Simulation summary

Al2SSe2 (No. 109) / DFT-r2SCAN / volume of the unit cell: 545.9 Å³ / number of atoms in the cell: 20
HfWO4 (No. 2) / DFT-r2SCAN / volume of the unit cell (12 atoms): 138.6 Å³
CsAgAsCl6 (No. 5) / DFT-r2SCAN / volume of the unit cell: 609.3 Å³ / number of atoms in the cell: 18
Ag2UF6 (No. 189) / DFT-PBEsol / volume of the unit cell (Z = 1): 122.9 Å³
CrCoSi2 (P21) / DFT-r2SCAN / volume of the unit cell: 90.40 Å³ / number of atoms in the cell: 8
Cs2AuP (No. 63) / r²SCAN+rVV10 / volume of the unit cell: 539.2 Å³ / number of formula units Z: 4
Y5Ge4 (Cmce) / DFT-r2SCAN / volume of the unit cell (Z = 4): 877.0 Å³
cubic SrF2 (No. 225) / vdW-DF-C09 / volume of the unit cell (12 atoms): 193.9 Å³
Fe7Ni2 (No. 164) / DFT-PBEsol / volume of the unit cell (Z = 1): 99.83 Å³
K2AuInCl6 (P1) / r²SCAN+rVV10 / volume of the unit cell (10 atoms): 276.3 Å³
FeNi4Zn (No. 12) / DFT-r2SCAN / volume of the unit cell: 133.2 Å³ / number of atoms in the cell: 12
CsSbCl6 (No. 15) / r²SCAN+rVV10 / volume of the unit cell: 925.1 Å³ / number of formula units Z: 4
HfGeTe (No. 129) / DFT-PBEsol / volume of the unit cell (Z = 2): 124.3 Å³ / volume per atom: 20.71 Å³
YTaSb2O7 (C2221) / DFT-r2SCAN / volume of the unit cell: 614.2 Å³ / number of formula units Z: 4 / volume per atom: 13.96 Å³
Sr2PdPt4Ga3 (No. 115) / DFT-r2SCAN / volume of the unit cell (Z = 1): 195.0 Å³ / volume per atom: 19.50 Å³
Ca2Pd6Sb (C2/m) / r²SCAN+rVV10 / volume of the unit cell: 338.1 Å³ / number of formula units Z: 2
Cs2TeO4 (No. 121) / SCAN+rVV10 / volume of the unit cell: 457.9 Å³ / number of atoms in the cell: 14
Ba11Sb10 (No. 71) / r²SCAN+rVV10 / volume of the unit cell (Z = 4): 3296 Å³ / volume per atom: 39.24 Å³
In2WO6 (No. 121) / LAK / volume of the unit cell (Z = 2): 239.1 Å³ / volume per atom: 13.29 Å³
Cd3ZnTe3S (No. 25) / DFT-PBEsol / volume of the unit cell: 238.7 Å³ / number of formula units Z: 1
InGaAl2P2N2 (No. 6) / MACE-MPA-0 (machine-learned potential) / volume of the unit cell: 129.8 Å³ / number of formula units Z: 1
Li5NbO5 (C2/m) / DFT-r2SCAN / volume of the unit cell (22 atoms): 213.0 Å³
MnCoPd2 (Pmmm) / DFT-PBE / volume of the unit cell (Z = 1): 56.42 Å³
BaYCuSe3 (No. 63) / r²SCAN+D3(BJ) / volume of the unit cell: 609.4 Å³ / number of formula units Z: 4 / volume per atom: 25.39 Å³
HgBeO2 (P1) / r²SCAN+rVV10 / volume of the unit cell (Z = 8): 390.7 Å³ / volume per atom: 12.21 Å³
MgZn7O8 (P3m1) / DFT-HSE06 / volume of the unit cell: 190.7 Å³ / number of formula units Z: 1
NaCuTe (No. 129) / DFT-PBEsol / volume of the unit cell (Z = 2): 132.2 Å³
Fe4O5 (No. 63) / r²SCAN+U / volume of the unit cell: 361.4 Å³ / number of atoms in the cell: 36 / volume per atom: 10.04 Å³
CaAuSb (No. 186) / PET-OMAD-S (machine-learned potential) / volume of the unit cell: 142.1 Å³ / number of atoms in the cell: 6
Sn2SiGeO8 (No. 5) / DFT-PBEsol / volume of the unit cell: 379.3 Å³ / number of formula units Z: 2 / volume per atom: 15.81 Å³
Cd3HgTe2Se2 (Pm) / Stillinger-Weber (force field) / volume of the unit cell (8 atoms): 245.6 Å³
Si2GeC (P-4m2) / DFT-PBEsol / volume of the unit cell: 59.44 Å³ / number of formula units Z: 1